DFT results

| Formula | Symmetry | Method | Remark | Magnetic moment [Bohr magnetons per atom] |
|---|---|---|---|---|
| Be1 Pt7 Si1 Ti1 | No. 107 | r²SCAN | - | 0.00 |
| O8 Se2 Sn1 | No. 147 | r²SCAN+rVV10 | - | 0.00 |
| Cr1 Ni4 Pd2 Pt1 | No. 123 | LDA | not the ground state | 0.13 |
| Y2MnAl3 | R-3m | r²SCAN | - | 0.59 |
| Ca2 Ir1 O6 Zn1 | No. 14 | r²SCAN | - | 0.00 |
| ThCoC | P42/mmc | r²SCAN | - | 0.00 |
| C10H10V | No. 14 | r²SCAN+rVV10 | - | 0.00 |
| In1 Li1 O2 | No. 33 | r²SCAN | - | 0.00 |
| Cs2 Ge2 Te5 | No. 15 | r²SCAN+rVV10 | - | 0.00 |
| F6 K2 Li1 Ru1 | No. 139 | r²SCAN | - | 0.00 |
| Cu5 O4 Sc1 | No. 60 | r²SCAN | - | 0.00 |
| pyrochlore Sc2Si2O7 | No. 227 | r²SCAN | - | 0.00 |
| Li1 O7 P2 W1 | No. 4 | r²SCAN+U | - | 0.27 |
| FeOCl-type TiOCl | - | HSE06 | - | 0.00 |
| Ni3 P5 W1 | No. 12 | r²SCAN+rVV10 | - | 0.00 |
| Al3 Cr1 O6 | No. 146 | r²SCAN+U | - | 0.00 |